First-principles data

When the (01-13) surface of TbScAgGa3 (space group P3m1) is calculated with r²SCAN, the E_surf is 1.30 J m-2.

When the (1 1 1) surface of MgZrPt6 (space group P4/mmm) is calculated with r²SCAN, the E_surf is 2.12 J m-2.

We ran r²SCAN on the (4 0 -1) surface of Sr4Nb5O15 (space group C2/m) and found that its E_surf is 1.19 J m-2.

When the (0 1 0) surface of Tc4Fe3Ga2 (space group P-1) is calculated with r²SCAN, the E_surf is 2.11 J m-2.

We ran r²SCAN on the (1 1 1) surface of MgNbB4 (space group Pmmm) and found that its E_surf is 2.56 J m-2.

We ran r²SCAN+rVV10 on the (0 1 1) surface of GdSc22CrTe12Se24 (space group Pm) (remark: may be polar) and found that its E_surf is 0.64 J m-2.

We ran r²SCAN+rVV10 on the (11-2) surface of PtGa3(NO2)4(NO3)16 (space group C2) (remark: perhaps lowered by a distortion) and found that its E_surf is 0.25 J m-2.

When the (110) surface of GeBrF3 (space group Cmc21) is calculated with r²SCAN+rVV10, the E_surf is 0.09 J m-2.

We ran r²SCAN on the (021) surface of Pd6Au3H (space group Pmmn) and found that its E_surf is 1.29 J m-2.

We ran r²SCAN on the (1 0 0) surface of CsCl-type TiRh (terminated by a half-occupied layer of Rh over Ti) and found that its E_surf is 2.27 J m-2.

When the (1 0 1) surface of Tc3FeAl4 (space group Pmma) is calculated with r²SCAN, the E_surf is 2.27 J m-2.

When the (0 1 0) surface of KAuSe (space group Cmcm) (12.2 Å film) is calculated with HSE12s (remark: doubtful: it includes the strain energy of another functional's geometry), the E_surf is 0.17 J m-2.

When the (0 0 1) surface of La17TmSc6O36 (space group P1) is calculated with r²SCAN, the E_surf is 1.05 J m-2.

When the (1-10) surface of PbHg3CdZn4Sn3O16 (space group P1) is calculated with r²SCAN, the E_surf is 0.90 J m-2.

When the (10-11) surface of Zr2PbN (space group P6_3/mmc) is calculated with r²SCAN, the E_surf is 1.27 J m-2.

When the (1 0 0) surface of In4AlP4As (space group I-4m2) (8.3 Å film) is calculated with PET-OMat-S (machine-learned potential), the E_surf is 0.58 J m-2.